MnFe14Co in Cmmm was studied in r²SCAN+SOC, where its magnetic hardness parameter κ equals 0.10 and its spin magnetization equals 2.60 T.
Within r²SCAN with HSE06's shift, amorphous In₀.₀₉As₀.₃₄Se₀.₅₇ (remark: a learned potential made the glass) is found to have an optical constant n at 1550 nm of 2.894.
ordered Cs₀.₄Rb₀.₆H in No. 12 was studied in r²SCAN+rVV10, where its average partial charge on cesium by Bader partitioning equals 0.76 e, its average partial charge on rubidium by Bader partitioning equals 0.77 e and its average partial charge on hydrogen by Bader partitioning equals -0.76 e.
FeSr₃Ge₂O₉ in No. 164 was studied in r²SCAN+U, where its number of 3d electrons per iron atom in filled states equals 5.6, its occupied Fe 3d band center relative to the Fermi level equals -5.78 eV, its number of 4s electrons per germanium atom in filled states equals 0.6, its occupied Ge 4s band center relative to the Fermi level equals -8.21 eV, its number of 4p electrons per germanium atom in filled states equals 0.9 and its occupied Ge 4p band center relative to the Fermi level equals -5.05 eV.
KMn₂P₃O₁₂ in No. 148 was studied in r²SCAN+U, where its ΔEf equals -2.3 eV atom⁻¹.
ordered Sr₀.₈Ba₀.₂O in No. 139 was studied in MACE-MPA-0 (machine-learned potential), where its lowest optical-branch frequency at the BZ center (negative for an imaginary mode) equals 63.69 cm⁻¹.
RuCa₃ in No. 63 was studied in r²SCAN+rVV10, where its ρλ along the worst axis equals 33.1 ×10⁻¹⁶ Ω m².
Within DFT-HSE06, Bi₂LaK₃Se₆ in No. 12 is found to have a computed min. direct gap of 2.74 eV.
Bi₂Zr₆Mg in No. 189 was studied in DFT-r2SCAN, where its free-carrier plasma energy without interband screening equals 2.38 eV, its lowest unscreened intraband plasma energy over electric-field directions equals 1.80 eV, its energy of the lowest-lying plasmon equals 15.57 eV, its opaque-surface solar absorptance α_sol equals 47 %, its visible light transmittance of a 10 nm film equals 26 % and its width of the hyperbolic frequency range equals 0.00 eV.
C₂H₄N₂O₂ in No. 14 (at 6 GPa) was studied in DFT (LDA), where its computed band gap Eg equals 3.4 eV.
Within r²SCAN+rVV10, P63/mmc MoSe2(0001) on Fm-3m K2Te(111) is found to have a separation work of 0.27 J/m^2, a smallest cross-interface atomic separation of 3.49 angstrom and an interfacial dipole energy of 0.95 eV.
Within HSE06+SOC, holes in BaAgNbS4 in P21/m is found to have a (PF/τ)_max (300 K) of 10 ×10¹⁰ W/(m K² s), a (PF/τ)_max (600 K) of 27 ×10¹⁰ W/(m K² s) and a (PF/τ)_max (900 K) of 36 ×10¹⁰ W/(m K² s).
AuRh₂Mg₃ in No. 123 was studied in DFT-r2SCAN, where its density of electronic states at εF equals 0.31 per eV per atom.
Within r²SCAN+SOC, electrons in Cu3PSe2S2 in Pmn21 (remark: The undoped crystal's own electrons and holes change the coefficient by 10 μV/K or more up to 10¹⁹ per cm³ at 900 K, and the second set's often at heavier doping and lower temperature too. Those values hang on the gap, and on giving electrons and holes the same relaxation time. r2SCAN usually makes a gap too narrow. HSE06 gives these bands a gap of 1.56 eV) is found to have a thermoelectric power at 600 K and a carrier density of 1e+18 cm⁻³ of -633 μV/K, a thermoelectric power at 600 K and a carrier density of 1e+19 cm⁻³ of -440 μV/K, a thermoelectric power at 600 K and a carrier density of 1e+20 cm⁻³ of -264 μV/K and a thermoelectric power at 600 K and a carrier density of 1e+21 cm⁻³ of -111 μV/K.
UBr₂F₂ in No. 12 was studied in r²SCAN+rVV10, where its in-plane hole effective mass equals 21 m0, its density-of-states mass md* for holes equals 11 m0, its effective density of states at the valence band edge at 300 K equals 9.7e+20 per cm³, its ΔE to next VB (same spin) equals 0.01 eV and its energy separation between the spin-up and spin-down valence-band maxima equals 1.22 eV.
Within DFT-r2SCAN, Al₃Fe₄Ta in No. 123 is found to have a ρλ along the worst axis of 40.8 ×10⁻¹⁶ Ω m².